Simulation summary

compound & symmetry & functional & remark & result \\
\hline
Cs3Au(N3)2 & P4/nbm & r²SCAN+rVV10 & - & volume of the conventional unit cell (Z = 2) 485.2 Å³ \\
tetragonal MgGa$_2$Se$_4$ & I-4 & HSEsol & - & volume of the conventional unit cell 347.9 Å³; number of atoms in the cell 14; volume per atom 24.85 Å³ \\
monoclinic V$_6$SiC$_3$ & P2$_1$/m & DFT-r2SCAN & - & volume of the conventional unit cell 216.2 Å³; number of atoms in the cell 20 \\
monoclinic In$_2$SbSe$_5$ & Pm & r²SCAN+rVV10 & - & volume of the conventional unit cell (64 atoms) 1758 Å³ \\
Zr2O3 & Pmc21 & DFT-PBEsol & - & volume of the conventional unit cell 110.8 Å³; number of atoms in the cell 10; volume per atom 11.08 Å³ \\
wurtzite BP & - & GFN1-xTB (tight binding) & - & volume of the conventional unit cell 47.93 Å³; number of formula units Z 2 \\
monoclinic LiSr$_2$Mg$_2$AlN$_4$ & P2$_1$/c & DFT-r2SCAN & - & volume of the conventional unit cell (Z = 4) 543.2 Å³ \\
V8SeS3 & I4mm & vdW-DF3-opt1 & - & volume of the conventional unit cell 344.1 Å³; number of formula units Z 2 \\
3R-MoS2 & R3m & optB88-vdW & - & volume of the conventional unit cell (hexagonal axes) 165.5 Å³; number of formula units Z 3 \\
hexagonal Ti$_4$ZnC$_2$S & P-6m2 & DFT-r2SCAN & - & volume of the conventional unit cell (8 atoms) 105.0 Å³ \\
orthorhombic BaMgSeS & Pmm2 & DFT-HSE06 & - & volume of the conventional unit cell 217.0 Å³; number of atoms in the cell 8 \\
tetragonal AuAgSn$_4$ & P4/mmm & DFT-r2SCAN & - & volume of the conventional unit cell (6 atoms) 152.9 Å³ \\
orthorhombic CoNiGeSi & Pmc2$_1$ & SevenNet-l3i5 (machine-learned potential) & doubtful: it relaxed to a cell whose proportions differ from the given one's by over 8% & volume of the conventional unit cell 100.8 Å³; number of atoms in the cell 8; volume per atom 12.60 Å³ \\
cubic SnGeO$_4$ & F-43m & MACE-MPA-0 (machine-learned potential) & - & volume of the conventional unit cell 613.1 Å³; number of atoms in the cell 24 \\
galena (PbS) & Fm-3m & revPBE & - & volume of the conventional unit cell (Z = 4) 225.5 Å³ \\
SrTiO3 & P63/mmc & PET-OMAD-S (machine-learned potential) & - & volume of the conventional unit cell (30 atoms) 364.8 Å³ \\
monoclinic TaV$_8$Mo & C2/m & DFT-PBEsol & - & volume of the conventional unit cell 273.5 Å³; number of formula units Z 2; volume per atom 13.68 Å³ \\
tetragonal MgCd$_2$HgS$_4$ & I-42m & DFT-r2SCAN & - & volume of the conventional unit cell (16 atoms) 396.9 Å³ \\
monoclinic Li$_3$Ti$_4$O$_9$ & Cm & DFT-r2SCAN & - & volume of the conventional unit cell (32 atoms) 322.9 Å³ \\
tetragonal NbAs & I4$_1$md & SevenNet-0 (machine-learned potential) & - & volume of the conventional unit cell (Z = 4) 143.9 Å³ \\
monoclinic Ca$_2$CoNi$_3$ & C2/m & DFT-r2SCAN & - & volume of the conventional unit cell 184.6 Å³; number of atoms in the cell 12; volume per atom 15.39 Å³ \\
monoclinic HfSi$_5$C$_3$Ge$_3$ & Pm & PET-OMat-S (machine-learned potential) & - & volume of the conventional unit cell (Z = 1) 187.2 Å³ \\
BaNiGa3 & Cmcm & DFT-r2SCAN & - & volume of the conventional unit cell (Z = 4) 417.8 Å³; volume per atom 20.89 Å³ \\
monoclinic KBaLaTi$_3$O$_9$ & Cm & DFT-r2SCAN & - & volume of the conventional unit cell 371.7 Å³; number of atoms in the cell 30 \\
tetragonal PdIn$_2$ & I4/mcm & PET-MAD-S 1.6 (machine-learned potential) & - & volume of the conventional unit cell (12 atoms) 244.8 Å³ \\
cubic Si$_5$Ge$_3$ & P-43m & revTPSS & - & volume of the conventional unit cell 169.2 Å³; number of formula units Z 1 \\
rhombohedral Ag$_6$Co & R-3 & MACE-MPA-0 (machine-learned potential) & - & volume of the conventional unit cell (hexagonal axes, Z = 3) 358.6 Å³ \\
Na2CuGaO4 & P2/m & r²SCAN+U & - & volume of the conventional unit cell (Z = 1) 80.96 Å³ \\
trigonal Sb$_3$GaP$_4$ & P3m1 & DFT-r2SCAN & - & volume of the conventional unit cell (8 atoms) 248.6 Å³ \\
hexagonal Ti$_2$Ga & P-62m & DFT-r2SCAN & - & volume of the conventional unit cell 98.52 Å³; number of formula units Z 2 \\
tetragonal LaAcAl$_2$O$_6$ & P4/mmm & DFT-r2SCAN & - & volume of the conventional unit cell 111.9 Å³; number of formula units Z 1 \\
trigonal NiS$_2$ & P-3m1 & r²SCAN+D3(BJ) & - & volume of the conventional unit cell (3 atoms) 46.10 Å³ \\